Simulation summary

DFT (LDA) gives FeCl4 [Cmmm] a cell volume V of 184.9 Å³ and a number of formula units Z of 2. HISS predicts that RhIrCu4 [P4/mmm] has a cell volume V (Z = 1) of 75.53 Å³ and a volume per atom of 12.59 Å³. hybrid DFT (HSE06) predicts that NaSrLaBr6 [P3] has a cell volume V of 265.4 Å³ and a number of formula units Z of 1. DFT (r2SCAN) gives PbCuVO4(OH) [Pnma] a cell volume V of 430.2 Å³, a number of atoms in the cell of 36 and a volume per atom of 11.95 Å³. DFT (r2SCAN) gives H3PO4 [P21/c] a cell volume V (Z = 4) of 320.0 Å³. r²SCAN+rVV10 gives C24H32O5 [P1] a cell volume V of 524.6 Å³ and a number of atoms in the cell of 61. Vashishta (force field) predicts that coesite (SiO2) [C2/c] has a cell volume V (Z = 16) of 566.3 Å³ and a volume per atom of 11.80 Å³. DFT-PBEsol gives SrCaAl4 [Imm2] a cell volume V of 279.6 Å³ and a number of formula units Z of 2. DFT (r2SCAN) gives LaNi2 [P6/mmm] a cell volume V (Z = 1) of 57.42 Å³. r²SCAN+rVV10 predicts that PtTe2 [P-3m1] has a cell volume V of 75.18 Å³, a number of atoms in the cell of 3 and a volume per atom of 25.06 Å³. DFT-PBEsol gives L12 TiZn3 [Pm-3m] a cell volume V (4 atoms) of 56.96 Å³. DFT-PBEsol predicts that CeAl [Cmcm] has a cell volume V of 172.2 Å³, a number of atoms in the cell of 8 and a volume per atom of 21.53 Å³. DFT (LDA) gives InGa4P2Sb3 [Imm2] a cell volume V of 512.9 Å³, a number of atoms in the cell of 20 and a volume per atom of 25.65 Å³. DFT-PBEsol gives BaAl2HfO6 [P21/m] a cell volume V of 273.7 Å³, a number of formula units Z of 2 and a volume per atom of 13.69 Å³. DFT (r2SCAN) gives Co2IrPdSi2 [P-4m2] a cell volume V of 81.10 Å³, a number of atoms in the cell of 6 and a volume per atom of 13.52 Å³. r²SCAN+rVV10 gives Al3CO2 [Imm2] a cell volume V (Z = 4) of 294.7 Å³. DFT-PBEsol predicts that Hf2VN3 [P2/m] has a cell volume V of 127.2 Å³, a number of formula units Z of 2 and a volume per atom of 10.60 Å³. r²SCAN+rVV10 predicts that CoRhBi [I-4m2] has a cell volume V (6 atoms) of 110.8 Å³. DFT (r2SCAN) gives FeCrF6 [R-3] a cell volume V (hexagonal axes) of 288.7 Å³, a number of atoms in the cell of 24 and a volume per atom of 12.03 Å³. DFT (LDA) predicts that CaGeAs2 [I-42d] has a cell volume V (Z = 4) of 384.9 Å³. r²SCAN+rVV10 predicts that SnGeSeS [Pc] has a cell volume V of 387.5 Å³ and a number of atoms in the cell of 16. DFT (r2SCAN) predicts that Ti3Ir2Ge3 [P-62m] has a cell volume V (8 atoms) of 126.5 Å³ and a volume per atom of 15.81 Å³. SevenNet-l3i5 (machine-learned potential) gives WAlSe4 [Cmmm] a cell volume V (Z = 2) of 279.7 Å³. SCAN+rVV10 predicts that zinc-blende InSb [F-43m] has a cell volume V (8 atoms) of 275.6 Å³.